First-principles data

We ran r²SCAN+rVV10 on MoO₄Ta in P2/c, No. 13 and found that its largest atomic moment is 1.50 μB and its magnetisation is 0.00 T.
When CMgNi₂ in P4/mmm, No. 123 (double counting: fixed, kelvin: 600) is calculated with PBEsol+DMFT at 600 K with a fixed double counting, paramagnetic, the paramagnet's gap by DMFT is 0.0 eV, the mass enhancement by DMFT is 1.3, the electronic heat capacity coefficient γ by DMFT, per formula unit is 14.9 mJ/(mol K²), the paramagnet's largest lasting local moment along one axis by DMFT is 0.1 μB and the largest instantaneous local moment along one axis by DMFT is 1.02 μB.
When c-BN ((111) in-plane biaxial strain of +1%) is calculated with PBEsol, the mean electron effective mass is 0.38 electron masses.
When KMnOBr2 in P4/mbm is calculated with r²SCAN+rVV10, the calculated band gap is 0.7 eV.